r2SCAN-L gives HfAu2Mg (space group P4/mmm) an E_form of -0.47 eV per atom.

r²SCAN gives CaYAgAu (space group F-43m) a real part of the dielectric constant at a wavelength of 633 nm of -3.9 and an imaginary permittivity ε″ at 633 nm of 3.9.

PBEsol+D3(BJ) predicts that kesterite CZTS (+2.4% biaxial strain in the (110) plane) (remark: doubtful: the gap is so narrow that the bands may be crossed or inverted) has a calculated lowest direct bandgap of 0.136 eV.

PBE0 predicts that a N-on-O substitution (NO) in rutile germanium dioxide (remark: N_O(+5) can rearrange into a lower defect; N_O(+5) may not be converged; the host may rearrange around N_O(+4); the host may rearrange around N_O(+5)) has a (5+/4+) level relative to the valence band maximum of 0.61 eV.

r²SCAN predicts that Cu₆Zr₅ (space group #65) has a mass density of 7.50 g/cm^3, a ΔE vs. competing phases of 53 meV atom⁻¹, a cohesive energy (E_coh) of 4.83 eV per atom and a DOS at the Fermi level of 0.81 per eV per atom.

r2SCAN+rVV10 predicts that AuK₃Te (space group #63) has a shortest K–Au distance of 3.32 Å and a shortest K–Te distance of 3.45 Å.

r2SCAN+rVV10 predicts that PaRb₂OCl₅ (space group #107) has a cell volume per atom of 29.1 Å^3/atom.

r2SCAN+SOC predicts that conduction electrons in Ruddlesden-Popper strontium orthostannate (space group #139) has a S (600 K, doping 1e+18 cm⁻³) of -456 uV/K, a S (600 K, doping 1e+19 cm⁻³) of -262 uV/K and a S (600 K, doping 1e+20 cm⁻³) of -99 uV/K.